Calculated properties

| Crystal | Space group | System | Theory | Remark | Result |
|---|---|---|---|---|---|
| Br$_{6}$PtSe$_{2}$ | P$\bar{1}$, triclinic | - | r2SCAN+rVV10 | - | nearest neighbours (Se–Br) 2.34 Å; nearest neighbours (Pt–Se) 2.39 Å; nearest neighbours (Pt–Br) 2.45 Å |
| BaGaSnH | P3m1 | - | r2SCAN meta-GGA | - | volume 24.3 Å³/atom |
| KLiO$_{3}$Pu | P2$_{1}$/m, monoclinic | - | r2SCAN meta-GGA | - | effective density of valence states at 300 K 2.2e+20 per cm³; distance to the next valence band of its spin 0.22 eV; distance to the valence top of the other spin 2.19 eV |
| FeN | F$\bar{4}$3m, cubic | - | HSE06 hybrid DFT | - | calculated band gap 1.45 eV |
| TaNb2Ge2 | P4/mbm | (101) surface, 9.4 Å film | r2SCAN meta-GGA | - | surface energy 2.16 J/m2 |
| B$_{3}$H$_{8}$Na | Pmmn, orthorhombic | - | HSE06 hybrid DFT | - | calculated band gap 6.12 eV |
| GaMo$_{3}$Te$_{3}$ | P6$_{3}$/m, hexagonal | - | HSE06 hybrid DFT | - | calculated band gap 0.00 eV |
| In$_4$AlGaN$_6$ (indium aluminum gallium nitride) | Pm, No. 6 | ε_[100] = +1%, uniaxial | GGA-PBEsol | - | lowest optical phonon at the zone centre (negative if imaginary) 75.93 cm⁻¹ |
| C$_{2}$Pr$_{2}$W | P4$_{2}$/mnm, tetragonal | - | r2SCAN meta-GGA | - | field gradient Vzz (W) -20.8 ×10²¹ V/m²; field gradient's asymmetry (W) 0.46 |
| R$\bar{3}$m RbNdSe$_{2}$ (0001)/P$\bar{3}$m1 ZrS$_{2}$ (0001) interface | - | - | r2SCAN+rVV10 | - | work of separation 0.402 J/m²; shortest distance across 3.25 Å; interface dipole -3.59 eV |
| SrCu2Al9 | P6/mmm | - | GGA-PBEsol | - | bulk modulus 73 GPa |
| Cu$_{3}$S$_{2}$Te$_{2}$V | Cmm2, orthorhombic | - | r2SCAN + SOC | The undoped crystal's own electrons and holes change the coefficient by 10 μV/K or more up to 10¹⁸ per cm³ at 600 K and up to 10¹⁹ at 900 K, and the second set's often at heavier doping and lower temperature too. Those values hang on the gap, and on giving electrons and holes the same relaxation time. r2SCAN usually makes a gap too narrow | undoped Seebeck coefficient (600 K) 383 μV/K; undoped Seebeck coefficient (900 K) 301 μV/K |
| PuO2(IO3)2 | P21/c | - | r2SCAN+rVV10 | - | net moment 0.18 μB/atom |
| Dion–Jacobson layered perovskite Ca$_{2}$O$_{10}$RbTa$_{3}$ | - | - | r2SCAN meta-GGA | - | elastic constant (C11) 317 GPa; elastic constant (C12) 33.6 GPa; elastic constant (C13) 45.3 GPa; elastic constant (C33) 124 GPa; elastic constant (C44) 5.7 GPa; elastic constant (C66) 69.1 GPa |
| Ga2Al2AsSb3 | P3m1 | +2% biaxial strain in the (11-20) plane, other dimensions held | HSE06 hybrid DFT | - | energy relative to the unstrained cell 9.417 meV/atom; mean in-plane stress, positive in tension 2.607 GPa |
| Ba2NiPt4Sn3 | P-4m2 | - | r2SCAN meta-GGA | - | sizes of spin moments (with spin-orbit coupling, Ni) 0.99 μB; net spin moment (with spin-orbit coupling) 1.11 μB per formula unit |